DFT results

r2SCAN meta-GGA predicts that Y₂CaO [R3̄m] has a calculated density of 3.92 g cm⁻³, an energy above the lowest-energy combination of other phases of 186 meV/atom, an E_coh of 4.72 eV per atom and an electronic density of states at the Fermi level N(EF) of 0.30 per eV per atom. r2SCAN+rVV10 gives amorphous Ta–Zr–O (17.6 at.% Ta, 12.8 at.% Zr and 69.6 at.% O) (remark: a learned potential made the glass) a mass density (ρ) of 6.96 g cm⁻³. r2SCAN+rVV10 predicts that Sn₂VO₆B [Pc] has a calculated density of 5.63 g cm⁻³, an energy above the lowest-energy combination of other phases of 53 meV/atom, an E_coh of 5.70 eV per atom and an electronic density of states at the Fermi level N(EF) of 0.19 per eV per atom. r2SCAN+rVV10 predicts that amorphous Hf–Zr–Sc–O (15.5 at.% Hf, 12.7 at.% Zr, 6.2 at.% Sc and 65.6 at.% O) (remark: a learned potential made the glass) has a mass density (ρ) of 7.28 g cm⁻³. r2SCAN meta-GGA predicts that amorphous CoCrP (atomic ratio Co:Cr:P = 76:12:12) (remark: a learned potential made the glass) has a mass density (ρ) of 8.085 g cm⁻³, a mean number of nearest neighbours of 12.24, an average bond length of 2.515 Å and a formation energy per atom of 0.042 eV per atom. r2SCAN meta-GGA gives VTcN4H4 [Pmma] a calculated density of 4.33 g cm⁻³, an energy above the lowest-energy combination of other phases of -17 meV/atom and an E_coh of 4.44 eV per atom. r2SCAN meta-GGA gives Ru₈Ba₃O₂₄ [P2/m] a calculated density of 4.97 g cm⁻³, an energy above the lowest-energy combination of other phases of 47 meV/atom and an E_coh of 5.01 eV per atom. r2SCAN+rVV10 predicts that ordered Mg₀.₅Zn₀.₅BeSe₂ [I4̄] has a calculated density of 4.32 g cm⁻³, an energy above the lowest-energy combination of other phases of 37 meV/atom and an E_coh of 3.77 eV per atom. r2SCAN meta-GGA gives IrNb15N20 [Cm] a calculated density of 7.66 g cm⁻³, an energy above the lowest-energy combination of other phases of 101 meV/atom, an E_coh of 6.62 eV per atom and an electronic density of states at the Fermi level N(EF) of 0.23 per eV per atom. Measurements on Li2SnS3 (monoclinic, C2/c) find a density of 3.507 g/cm³ (X-ray density). r2SCAN meta-GGA gives Li2SnS3 [Cc] a calculated density of 2.85 g cm⁻³, an energy above the lowest-energy combination of other phases of -19 meV/atom and an E_coh of 3.60 eV per atom. r2SCAN meta-GGA predicts that Cu₂WBa [P3̄m1] has a calculated density of 7.81 g cm⁻³, an energy above the lowest-energy combination of other phases of 63 meV/atom, an E_coh of 4.41 eV per atom and an electronic density of states at the Fermi level N(EF) of 0.49 per eV per atom. r2SCAN meta-GGA gives Nb4Mn5Ge3 [C2/m] a calculated density of 8.13 g cm⁻³, an energy above the lowest-energy combination of other phases of 77 meV/atom, an E_coh of 4.73 eV per atom and an electronic density of states at the Fermi level N(EF) of 0.50 per eV per atom. r2SCAN meta-GGA predicts that SnPtO₄ [P2/m] has a calculated density of 8.20 g cm⁻³, an energy above the lowest-energy combination of other phases of 76 meV/atom and an E_coh of 4.55 eV per atom. r2SCAN meta-GGA predicts that Ag2AuF [R3m] has a calculated density of 11.58 g cm⁻³, an energy above the lowest-energy combination of other phases of -4 meV/atom and an electronic density of states at the Fermi level N(EF) of 0.16 per eV per atom. r2SCAN meta-GGA predicts that Ti₂Sc₂O₇ [C2/m] has a calculated density of 3.43 g cm⁻³ and an E_coh of 6.95 eV per atom. When YFeO3 (Pnma) is measured, the density is 5.667 g/cm³ (perovskite, from unit-cell volume). DFT (PBEsol) gives orthorhombic yttrium orthoferrite a calculated density of 5.84 g cm⁻³ and an energy above the lowest-energy combination of other phases of 9 meV/atom. r2SCAN meta-GGA predicts that amorphous FeCoBP (atomic ratio Fe:Co:B:P = 41:28:19:12) (remark: a learned potential made the glass) has a mass density (ρ) of 7.310 g cm⁻³ and a formation energy per atom of -0.093 eV per atom. r2SCAN meta-GGA predicts that Sn₄Ir₃NiLa₂ [P4̄m2] has a calculated density of 10.6 g cm⁻³. In the lab, NbN (NaCl type, Fm-3m) shows a density of 8.4 g/cm³ and a cohesive energy of 7.405 eV per atom. r2SCAN meta-GGA predicts that hexagonal epsilon-niobium nitride has a calculated density of 8.17 g cm⁻³, an energy above the lowest-energy combination of other phases of 246 meV/atom, an E_coh of 6.70 eV per atom and an electronic density of states at the Fermi level N(EF) of 0.65 per eV per atom. r2SCAN+rVV10 gives ZrOTe [P4/nmm] a calculated density of 6.53 g cm⁻³, an energy above the lowest-energy combination of other phases of 21 meV/atom and an E_coh of 6.19 eV per atom. r2SCAN+rVV10 gives amorphous GeSiSbS (atomic ratio Ge:Si:Sb:S = 50:11:9:30) (remark: a learned potential made the glass) a mass density (ρ) of 4.05 g cm⁻³. r2SCAN+rVV10 gives ordered Cd₀.₂Zn₀.₈Te₀.₈S₀.₂ [Imm2] a calculated density of 5.56 g cm⁻³, an energy above the lowest-energy combination of other phases of 28 meV/atom and an E_coh of 2.71 eV per atom. r2SCAN+D4 gives GaSiTe₂ [P3m1] a calculated density of 5.01 g cm⁻³, an energy above the lowest-energy combination of other phases of 309 meV/atom and an electronic density of states at the Fermi level N(EF) of 0.49 per eV per atom. r2SCAN meta-GGA predicts that TiMn2Ga5 [I4/mmm] has a calculated density of 7.24 g cm⁻³, an energy above the lowest-energy combination of other phases of 10 meV/atom, an E_coh of 3.47 eV per atom and an electronic density of states at the Fermi level N(EF) of 0.31 per eV per atom.